Simulation summary

## C3H9F6N3O2V2 (space group P2221, orthorhombic)
r²SCAN+U+rVV10 results
conventional cell volume (Z = 2): 491.0 Å³

## WZrS2Te2 (space group P3m1, trigonal)
vdW-DF2 results
conventional cell volume: 161.9 Å³
number of atoms in the cell: 6

## Ti4Cu3Ag3 (space group Amm2)
HSE06 results
remark: not the ground state
conventional cell volume: 314.8 Å³
number of formula units Z: 2

## TiAl3 (space group C2/m)
LDA results
conventional cell volume (16 atoms): 250.5 Å³

## Fe3Mn6GeSi2 (space group P-3m1)
PBEsol results
conventional cell volume: 129.2 Å³
number of formula units Z: 1

## AgRu7 (space group P4/mmm)
AM05 results
conventional cell volume (8 atoms): 109.1 Å³

## Mn4HgO5 (space group I4/m)
PBEsol results
conventional cell volume (Z = 2): 233.8 Å³

## 1T-CrTe2 (space group P-3m1)
optB86b-vdW results
conventional cell volume: 75.90 Å³
number of atoms in the cell: 3

## PtHfS2Se2 (space group P3m1, trigonal)
rev-vdW-DF2 results
conventional cell volume (6 atoms): 130.7 Å³
volume per atom: 21.79 Å³

## B1 ZnTe
PBEsol results
conventional cell volume (Z = 4): 180.3 Å³

## HfWO5 (space group Pmn21)
PET-OMAD-S (machine-learned potential) results
conventional cell volume (Z = 2): 197.5 Å³
volume per atom: 14.10 Å³

## Au6Tl4Se5 (space group P31m, trigonal)
r2SCAN results
conventional cell volume (15 atoms): 437.9 Å³

## GaFeMn (space group P63/mmc, hexagonal)
r2SCAN results
conventional cell volume (6 atoms): 79.92 Å³

## Ni3WO6 (space group R3)
r²SCAN+U results
conventional cell volume (hexagonal axes, Z = 3): 309.9 Å³

## FeS (space group Fm-3m, cubic)
PBE results
remark: not the ground state; doubtful
conventional cell volume (Z = 4): 119.2 Å³

## Zr3N4 (space group I-43d, cubic)
PBEsol results
conventional cell volume: 436.1 Å³
number of atoms in the cell: 28

## Ga2SrH2 (space group P-3m1, trigonal)
PET-OMat-S (machine-learned potential) results
conventional cell volume: 79.23 Å³
number of formula units Z: 1

## Be3WN4 (space group P-43m)
r²SCAN+rVV10 results
conventional cell volume (Z = 1): 71.12 Å³
volume per atom: 8.890 Å³

## NiCuS2 (space group P3m1, trigonal)
r2SCAN results
conventional cell volume (Z = 3): 187.5 Å³

## RhOsFeGe (space group F-43m, cubic)
SevenNet-0 (machine-learned potential) results
conventional cell volume: 221.8 Å³
number of atoms in the cell: 16
volume per atom: 13.86 Å³

## SnSi4CGe4 (space group Imm2, orthorhombic)
GFN1-xTB (tight binding) results
conventional cell volume (Z = 2): 416.3 Å³

## InAuPd2 (space group P4/mmm, tetragonal)
r2SCAN results
conventional cell volume (4 atoms): 66.74 Å³

## ZrWN (space group Imma)
PET-MAD-S 1.6 (machine-learned potential) results
conventional cell volume: 162.3 Å³
number of atoms in the cell: 12
volume per atom: 13.52 Å³

## AuLaAs (space group P3m1, trigonal)
MS-B86bl results
conventional cell volume: 70.90 Å³
number of formula units Z: 1